Calculated properties

compound; symmetry; functional; result
InGaAlSb₃; Cc; DFT (LDA); "unit cell volume 715.5 Å³; number of atoms in the cell 24"
Zn₂ZrTiN₄; Pc; HSE06+D3; "conventional cell volume 177.6 Å³; number of formula units Z 2; volume per atom 11.10 Å³"
NiPtAu₂Ag₄; Pm; CHGNet 0.3.0 (machine-learned potential); "unit cell volume (8 atoms) 134.4 Å³; volume per atom 16.80 Å³"
Ga₂SnO₃; P2/m; r²SCAN+rVV10; "unit cell volume 960.5 Å³; number of formula units Z 12; volume per atom 13.34 Å³"
Zr₅Sb₃O; P6₃/mcm; DFT (PBEsol); "unit cell volume 342.7 Å³; number of formula units Z 2"
MoMn₃AlAs₄; Pm; r²SCAN+rVV10; volume of the unit cell (Z = 2) 329.8 Å³
Zr3N2O3; Cmc21; WC; "unit cell volume 457.0 Å³; number of atoms in the cell 32; volume per atom 14.28 Å³"
MgZr3As; Pm-3m; hybrid DFT (HSE06); "unit cell volume (Z = 1) 125.5 Å³; volume per atom 25.09 Å³"
SrAuZn; P-6m2; DFT (r2SCAN); "unit-cell volume 75.33 Å³; number of formula units Z 1; volume per atom 25.11 Å³"
LaMgCu; P-62m; DFT (r2SCAN); "volume of the unit cell 215.0 Å³; number of atoms in the cell 9"
Al₂TiO₅; Cmc2₁; rigid-ion Morse (force field); "conventional cell volume 324.3 Å³; number of formula units Z 4"
Mg₂Cd₂Te₃Se; C2; DFT (PBEsol); "cell volume 512.0 Å³; number of formula units Z 2"
SrRh₆As₄; P6̄m2; DFT (r2SCAN); "unit cell volume 174.2 Å³; number of atoms in the cell 11"
MgCuZnCdSe₄; I4̄; hybrid DFT (HSE06); unit cell volume (16 atoms) 394.9 Å³
La2PtAu; Amm2; optB88-vdW; "conventional cell volume 212.1 Å³; number of atoms in the cell 8"
Al(NH₃)₂F₃; C2/m; r²SCAN+rVV10; cell volume (Z = 2) 183.1 Å³
Nb₈Ir; I4/mmm; r²SCAN+SOC; "unit cell volume 314.5 Å³; number of formula units Z 2"
LaNiGe; I4₁md; DFT (r2SCAN); "unit-cell volume 253.5 Å³; number of atoms in the cell 12; volume per atom 21.12 Å³"
KLaF₄; R3̄m; DFT (r2SCAN); "unit cell volume (hexagonal axes) 321.1 Å³; number of atoms in the cell 18"
Rh₃Hg₂Sb; P3̄m1; HSE12s+SOC; unit cell volume (6 atoms) 98.85 Å³
Ti2CO; R3m; MACE-MPA-0 (machine-learned potential); unit cell volume (hexagonal axes, Z = 3) 123.1 Å³
BaPdP; P63/mmc; DFT (LDA); "cell volume (6 atoms) 138.5 Å³; volume per atom 23.08 Å³"
TaWAu₈; Cmmm; DFT (r2SCAN); "unit cell volume 344.6 Å³; number of atoms in the cell 20"
Zn₂AlGa₃O₈; R3̄m; SevenNet-0 (machine-learned potential); "cell volume V (hexagonal axes) 442.8 Å³; number of formula units Z 3; volume per atom 10.54 Å³"